First-principles data

compound	symmetry	system	functional	remark	result	experimental value
ordered CdSe₀.₆Te₀.₄	No. 160	uniaxial [0001] strain of +1.5%, laterally clamped	bond-order (force field)	-	softest optical mode frequency at q = 0 (negative if unstable) 29.99 cm^-1	-
Co2 Ge1 Zn1	No. 123	-	r2SCAN+SOC	-	orbital moment of Co for a-axis magnetisation 0.031 Bohr magnetons	-
Ag1 Fe1 Y4	No. 15	-	DFT (r2SCAN)	-	fractional change in magnetic moment per fractional change in volume 0.89; incompressibility K 46.1 GPa	-
anticotunnite magnesium silicide	-	-	DFT (r2SCAN)	-	imaginary part of the dielectric constant due to interband transitions at 3 eV 33; imaginary part of the dielectric constant due to interband transitions at 5 eV 4.8	-
LaNi2Ga3	Cmcm	-	DFT (r2SCAN)	-	nearest-neighbour bond length d(Ni–Ga) 2.38 Å; nearest-neighbour bond length d(La–Ga) 3.16 Å	-
YAu2Zn3	P6/mmm	-	DFT (r2SCAN)	-	unscreened plasma energy of the conduction electrons 4.88 eV; lowest of the three principal unscreened plasma energies 4.16 eV; lowest plasmon frequency 10.22 eV; −ε1/ε2 at 633 nm 0.77; αs (opaque sample) 33 %; visible light transmission (VLT) through a 10 nm film 40 %	-
Al1 F1 O3 Te1	No. 14	T/K = 600	DFT (r2SCAN)	-	phonon thermal conductivity along the a axis 4.2 W/m-K; κph ∥ b 4.5 W/m-K; κ_lat (c axis) 4.6 W/m-K	-
Cu1 F6 K1 Na1 Rb1	No. 216	-	PBEsol+U	-	effective mass of electrons 2.09 m_e	-
Ir7 Ni1 Rh4	No. 2	-	DFT (r2SCAN)	-	maximum ρλ over the transport axes 10.4 ×10⁻¹⁶ Ω m²; spin polarisation of the current -17 %	-
Mg2CdO3	P-3m1	-	r2SCAN+rVV10	-	lattice thermal conductivity κa at 300 K from r2SCAN BTE calculations 12.65 W/m-K; component of the lattice thermal conductivity tensor along b at 300 K (DFT-r2SCAN, BTE) 12.65 W/m-K; c-axis lattice thermal conductivity at 300 K from the Boltzmann transport equation with r2SCAN 8.71 W/m-K; MFP below which phonons contribute 50% of κ_lat at 300 K (r²SCAN, BTE) 15.7 nm; directionally averaged lattice thermal conductivity κl at 300 K for a monoisotopic composition (Peierls–Boltzmann equation, r2SCAN) 11.74 W/m-K; four-phonon scattering fraction for heat-carrying modes at 300 K from the Boltzmann transport equation with r2SCAN 7.1 %	-
C₁₆H₁₈Cs₂N₄O₁₂V₂	No. 2	-	r2SCAN+rVV10	-	mean atomic volume 10.9 Å³/atom	-
NaV2O5	Pmn21	-	r2SCAN+U	-	V 3d PDOS per atom integrated over occupied states 3.0; occupied V 3d band centre relative to the VBM -4.44 eV; O 2p PDOS per atom integrated over occupied states 4.8; occupied O 2p band centre relative to the VBM -4.12 eV	-
Pt1 Ru1	No. 123	+5.4% shear, axes [100] and [001]	DFT (PBEsol)	-	softest optical mode frequency at q = 0 (negative if unstable) 140.6 cm^-1	-
rubidium magnesium phosphate	No. 33	-	DFT (r2SCAN)	-	enthalpy of formation -2.71 eV atom⁻¹	-
Cu1 In1 Si1 Te4	No. 82	electron carriers	r2SCAN+SOC	The undoped crystal's own electrons and holes change the coefficient by 10 μV/K or more up to 10¹⁸ per cm³ at 900 K, and the second set's often at heavier doping and lower temperature too. Those values hang on the gap, and on giving electrons and holes the same relaxation time. r2SCAN usually makes a gap too narrow. HSE06 gives these bands a gap of 1.51 eV	maximum power factor divided by relaxation time at 300 K with a Seebeck coefficient magnitude of at least 100 μV/K 12 ×10¹⁰ W/(m K² s)	-
Ac2 Li1 Pu1 S5	No. 36	-	DFT (r2SCAN)	-	S 3p PDOS per atom integrated over occupied states 4.7; occupied S 3p band centre relative to the VBM -2.72 eV	-
ScSbF6	Ama2	-	r2SCAN+rVV10	-	mean atomic volume 13.6 Å³/atom	-
H1 O5 P1 Si1	No. 15	-	DFT (r2SCAN)	without LO-TO splitting	ω_max(Γ) 3630 cm^-1	-
Ga2 Ho1 Ni1	No. 63	-	DFT (r2SCAN)	metallic, and in good metals electrons carry most of the heat	Pugh's ductility index (B/G) 1.82; longitudinal wave velocity 4.50 km s⁻¹; vt 2.53 km s⁻¹; average sound velocity 2.82 km s⁻¹; Debye temperature (ΘD) 328 K; κ_min 0.81 W/m-K	-
Ag1 Au4 Sn1	No. 12	-	DFT (r2SCAN)	-	second-order elastic constant C11 144 GPa; second-order elastic constant C12 117 GPa; second-order elastic constant C13 106 GPa; second-order elastic constant C22 133 GPa; second-order elastic constant C23 112 GPa; second-order elastic constant C33 112 GPa	-
PdNTe	P21/c	-	r2SCAN+rVV10	-	real permittivity ε′ at 633 nm -6.3; optical dielectric constant (imaginary part, 633 nm) 10	-
Hg2 O2 Pb1 S2 Sr1	No. 156	-	r2SCAN+rVV10	-	softest optical mode frequency at q = 0 (negative if unstable) 14.58 cm^-1	-
Hf2 In2 Rh3	No. 166	neutral hafnium vacancy	DFT (r2SCAN)	-	net moment change per monovacancy (ΔM_vac) 0.00 Bohr magnetons	-
Cu1 Ge2 Pt1 Sr1	No. 119	-	DFT (r2SCAN)	-	σ_abs/V for a small spherical nanoparticle in water at λ = 400–700 nm 22 μm²/μm³; σ_abs/V for a small spherical nanoparticle in water at λ = 700–1350 nm 9.4 μm²/μm³	-
a-In₇Sb₃₅Se₄₄Si₁₄	-	-	r2SCAN with HSE06's shift	a learned potential made the glass	refractive index n at λ = 1550 nm 3.914	-
tetragonal dimolybdenum nitride	-	+2.4% shear, axes [110] and [001]	DFT (PBEsol)	-	calculated energy band gap 0.00 eV	unstrained Mo2N (phase not stated): band gap = 0 eV (a metal, no gap)
CaF₂(110)/Y₆WO₁₂(101̄1) interface, fit 2	-	-	r2SCAN+rVV10 with HSE06 band edges	-	valence band discontinuity ΔEv (positive if higher in CaF₂) -3.48 eV; conduction band discontinuity ΔEc (positive if higher in CaF₂) 1.60 eV	-
Be2Ge2AsP3	C2	-	HSE06+SOC	-	undoped Seebeck coefficient α at 900 K (scattering rate ∝ DOS) 12 μV K⁻¹	-
Ag1 Cl6 K1 Sn2	No. 1	-	r2SCAN+rVV10	-	E above hull 55 meV/atom; cohesive energy (E_coh) 3.19 eV atom⁻¹; mass density 3.58 g/cm^3; formation energy E_f calculated with spin–orbit coupling (SOC) -1.294 eV atom⁻¹	-
Rb3Ce2AcSe6	C2/m	-	r2SCAN+rVV10	-	magnitude of ms(Ce) with SOC 1.01 Bohr magnetons	-
Fe1 Li1 O3	No. 148	-	hybrid DFT (HSE06)	-	softest optical mode frequency at q = 0 (negative if unstable) 202.7 cm^-1	-
Ag4 Se5 U1	No. 87	-	DFT (r2SCAN)	-	enthalpy of formation -0.56 eV atom⁻¹	-